First-principles data

r2SCAN meta-GGA predicts that ordered Sr2.5Ca0.5Ag2In [#12] has a mean distance from the In site to its 8 nearest neighbours of 3.420 Å.